Calculated properties

At the HSE06 level, PtS8Sn2Ti (#8) (at 2 GPa) shows a calculated band gap of 0.26 eV.
At the PBEsol level, Cu2CdSiSeS3 (P1) shows a calculated band gap of 1.02 eV.
At the r2SCAN+rVV10 level, Ru2Si3 (Pbcn) shows a calculated band gap of 0.66 eV. Measurements on it find a band gap of 0.7 eV (low-temperature, thermal gap, approximate).
At the HSE06 level, C18H14O2S2 (#2) shows a calculated band gap of 1.29 eV.
According to HSE06, AlGaO2Ti4 (#164) (m/n superlattice, m = 2, n = 2) has a calculated band gap of 0.00 eV.
At the HSE06 level, Ra2EuTeO6 (Fm-3m) shows a calculated band gap of 0.85 eV.
According to HSE06, EuN2O2Si2 (#1) has a calculated band gap of 2.66 eV.
According to LDA, GaAlSb2 (R3m) has a calculated band gap of 0.19 eV.
According to HSE06, CrNi9Sb2 (#123) has a calculated band gap of 0.00 eV.
According to DSH, CdSTe4Zn4 (#82) has a calculated band gap of 2.33 eV.
At the r2SCAN+rVV10 level, BrI3Rb2Sr (#71) shows a calculated band gap of 4.13 eV.
According to HSE06, CsCl-type FeSi (biaxially strained by +1.5% in the (111) plane) has a calculated band gap of 0.00 eV. Measurements on unstrained FeSi (cubic, P213) find a band gap of 0.06 eV (approximate, below 100 K; gap closes at higher temperature).